Simulation summary

monoclinic Al₃Pd₂Ca₄ (space group C2/m) was studied in r2SCAN meta-GGA, where its shear modulus equals 18.9 GPa, its Young's modulus equals 49.0 GPa, its Poisson ratio equals 0.30, its density equals 3.42 g/cm³, its hydrostatic bulk modulus equals 36.8 GPa and its universal anisotropy index equals 2.6. orthorhombic In₂Au₂Sc₃ (space group Cmmm) was studied in r2SCAN meta-GGA, where its shear modulus equals 36.8 GPa, its Young's modulus equals 96.5 GPa, its Poisson ratio equals 0.31, its density equals 8.58 g/cm³, its hydrostatic bulk modulus equals 83.7 GPa and its universal anisotropy index equals 0.83. Within r2SCAN meta-GGA, cubic Cr₄AlZnS₈ (space group F4̄3m) is found to have a shear modulus of 44.7 GPa, a Young's modulus of 115 GPa, a Poisson ratio of 0.29, a density of 3.69 g/cm³, a hydrostatic bulk modulus of 90.2 GPa and a universal anisotropy index of 0.21. orthorhombic Mn₃GeC (space group Cmcm) was studied in r2SCAN meta-GGA, where its shear modulus equals 83.5 GPa, its Young's modulus equals 206 GPa, its Poisson ratio equals 0.23, its density equals 7.01 g/cm³, its hydrostatic bulk modulus equals 127 GPa and its universal anisotropy index equals 0.22. Sc3AlO6 (space group R3) was studied in r2SCAN meta-GGA, where its shear modulus equals 97 GPa and its Young's modulus equals 251 GPa. Within r2SCAN meta-GGA, tetragonal Be₃Co₄Ta (space group P4/mmm) is found to have a shear modulus of 123 GPa and a Young's modulus of 311 GPa. cubic Tl₃Th (space group Pm3̄m) was studied in r2SCAN meta-GGA, where its shear modulus equals 26.3 GPa, its Young's modulus equals 69.7 GPa, its Poisson ratio equals 0.32, its density equals 12.6 g/cm³, its hydrostatic bulk modulus equals 65.9 GPa and its universal anisotropy index equals 0.34. Experiment gives it a density of 13.11 g/cm³ (L12, 298 K, X-ray powder diffraction). trigonal Ge₃TeSe₂ (space group P3m1) was studied in r²SCAN+rVV10, where its shear modulus equals 27 GPa and its Young's modulus equals 67 GPa.